First-principles data

At the DFT (PBEsol) level, orthorhombic SrZn2O3 (Immm) (-3% biaxial strain in the (001) plane) shows a calculated band gap Eg of 1.20 eV.
According to DFT (r2SCAN), BaPtCu2 (R3m) has a bulk resistivity times mean free path along the axis where the product is largest of 35.2 ×10⁻¹⁶ Ω m².
According to hybrid DFT (HSE06), rhombohedral Sr4NiRe2O12 (R-3m) has a largest magnitude of the magnetisation integrated over one Ni-centred atomic sphere of 1.73 Bohr magnetons.
According to DFT (r2SCAN), the (010) surface of LaAgW2O8 (C2/m) (ending in La over 2 O and W, from the bulk band edges) has a surface electron affinity χ of 1.68 eV.
At the hybrid DFT (HSE06) level, the (Al_Zr–La_Hf) defect complex in ordered Hf0.5Zr0.5O2 (Pc) (an ordered alloy) (remark: the host may rearrange around Al_Zr–La_Hf(0)) shows a total magnetization for charge state q = 0 of 0 Bohr magnetons.
At the DFT (r2SCAN) level, tetragonal Sc5ZrNi4(100) (P4/mmm) (outermost layer ZrNi3 (out of ZrNi4), subsurface 5 Sc) shows a work function Φ of 3.95 eV.
According to DFT (r2SCAN), Mg2Ni3Ga (R-3m) has a highest phonon energy ħω_max of 43 meV.
At the SevenNet-0 (machine-learned potential) level, tetragonal Mg3BN3 (P4/mmm) shows a lowest q = 0 optical phonon frequency ν_opt (minus sign if imaginary) of 130.1 cm-1.
According to DFT (r2SCAN), rhombohedral CaAg6F8 (R-3) has a frequency of the most intense IR-active phonon of 301 cm-1, an intensity of the strongest infrared line of 881 km/mol, a total infrared intensity of 2977 km/mol and a max. polar LO freq. of 375 cm-1.
At the r2SCAN+U level, triclinic Fe(SeO4)F (P-1) (at 600 K) shows a lattice thermal conductivity along the a axis within a single 100 nm grain of 1.7 W/mK, a grain-interior phonon thermal conductivity parallel to b at 100 nm grain size of 1.6 W/mK and a lattice thermal conductivity along the c axis within a single 100 nm grain of 1.8 W/mK.
According to r2SCAN+U+rVV10 shifted to the HSE06 gap, CoAlCl6 (C2) has a refractive index n (λ → ∞) of 1.99, an electronic dielectric constant of 3.98, a RI at 589 nm of 2.08, a long-wavelength birefringence of 0.091, a birefringence (λ = 589 nm) of 0.117 and an Abbe number (νd) of 14.
At the DFT (r2SCAN) level, monoclinic OsSi2 (C2/m) shows a mean atomic volume of 14.1 A^3/atom.
According to DFT (r2SCAN), Hg substituting for In (site 1 of 3) in Sr2In3 (C2/m) (1 in 18) has an average DOS within approximately ±0.4 eV of the Fermi level of 0.675 states/eV per atom.
At the DFT (r2SCAN) level, cubic Ce2Np2N7 (Fd-3m) shows a Np–N nearest-neighbor distance of 2.11 Å and a Ce–N nearest-neighbor distance of 2.32 Å.
According to r2SCAN+U, monazite-type PuPO4 has an abs(m_spin) on Pu (SOC) of 4.35 Bohr magnetons.
According to DFT (r2SCAN), monoclinic HfZr2C2(131) (C2/c) has a work function Φ of 3.50 eV.
According to DFT (r2SCAN), wadsleyite (Mg2SiO4) (Imma) has a one-dimensional r.m.s. amplitude of vibration of magnesium atoms at 0 K of 0.048 Å, a one-dimensional r.m.s. amplitude of vibration of silicon atoms at 0 K of 0.038 Å and a one-dimensional r.m.s. amplitude of vibration of oxygen atoms at 0 K of 0.050 Å.
At the r2SCAN+U level, tetragonal MnCrNbO6 (P42nm) shows a modulus of rigidity of 115 GPa, an elastic modulus of 295 GPa, a Poisson's ratio (μ) of 0.29, a ρ of 5.29 g/cm^3, a K of 230 GPa and a universal anisotropic index of 1.7.
According to DFT (r2SCAN), tetragonal Sr2Cu6P5 (I4/mmm) has an electron-phonon coupling strength of 0.39, a Σλ_ν/λ for the three lowest phonon branches (ν = 1–3) of 35 %, a critical temperature for superconductivity of 0.14 K, a superconducting critical temperature Tc (anisotropic calculation) of 0.59 K, a critical temperature Tc estimated with McMillan's equation of 0.18 K and a Tc^AD of 0.18 K.
According to DFT (r2SCAN), tetragonal La2MnAu3Ge4 (P-4m2) has a calculated band gap Eg of 0.00 eV.
According to DFT (r2SCAN), orthorhombic Mn2Au3Al (Cmmm) has a Mn 3d PDOS at EF (states/eV/Mn atom) of 0.35, an Au 5d PDOS at EF (states/eV/Au atom) of 0.066 and an Al 3p PDOS at EF (states/eV/Al atom) of 0.27.
According to r2SCAN+rVV10, the 119Sn Mössbauer parameters of monoclinic Ca3Sn4Te8 (C2/m) has a ⟨δ⟩ relative to CaSnO3 or SnO2 of 3.16 mm/s.
At the DFT (r2SCAN) level, C1b MnRhSb (remark: metallic, and in good metals electrons carry most of the heat) shows a κe at 300 K (Wiedemann–Franz, PBEsol) of 29 W/mK, a Pugh's ratio B/G of 3.33, a longitudinal sound velocity of 4.56 km s⁻¹, a speed of sound (transverse waves) of 2.11 km s⁻¹, an average sound velocity of 2.38 km s⁻¹, a θ_Debye of 266 K and a glass limit of κ_lat of 0.69 W/mK.
At the DFT (r2SCAN) level, Cu3Au-type HfIr3 shows a reflectivity for light of wavelength 450 nm of 43 %, a reflectivity for light of wavelength 550 nm of 47 %, a reflectivity for light of wavelength 633 nm of 53 % and a reflectivity for light of wavelength 650 nm of 52 %.